Computed values

Calculations on Sr8Co3Ru in Pm-3m, cubic with r²SCAN (remark: doubtful) yield a unit cell volume (12 atoms) of 435.2 Å³. Calculations on Mg6Tl2N in Fm-3m, cubic with r²SCAN yield a unit cell volume of 692.1 Å³, a number of atoms in the cell of 36 and a volume per atom of 19.23 Å³. Calculations on AgBr3 in R-3m, rhombohedral with PBEsol0 yield a unit-cell volume (hexagonal axes, 12 atoms) of 365.4 Å³. Calculations on LiZrNiIn in F-43m, cubic with SG4 yield a cell volume V of 247.2 Å³ and a number of atoms in the cell of 16.